orthorhombic Sr₂In₂O₅ (100) deposited on cubic NaBr (100) / r2SCAN+rVV10 / shortest distance across 2.21 Å
Pm-3m Ti3AlC(100) on Fm-3m MgO(100) / r2SCAN+rVV10 / shortest distance across 2.19 Å / interface dipole 2.55 eV
Fm-3m Rh(111) on P42/nmc HfO2(101) / r2SCAN+rVV10 / shortest distance across 2.07 Å / interface dipole 0.210 eV
orthorhombic NiGe (011) deposited on trigonal Se (101̄0) / r2SCAN+rVV10 / shortest distance across 2.30 Å / interface dipole -0.221 eV
body-centered tetragonal In (001) deposited on eulytite-type Bi₄Ge₃O₁₂ (100) / r2SCAN+rVV10 / shortest distance across 2.15 Å / interface dipole -1.09 eV
Fd-3m ScNi2(110) on F-43m ZnS(110) / r2SCAN+rVV10 / shortest distance across 2.17 Å / interface dipole -0.436 eV
cubic LaSb (100) deposited on tetragonal YPO₄ (110) / r2SCAN+rVV10 / shortest distance across 2.58 Å / interface dipole 0.28 eV
α2-Ti₃Al (0001) deposited on orthorhombic LaYO₃ (110) / r2SCAN+rVV10 / shortest distance across 2.01 Å / interface dipole 3.40 eV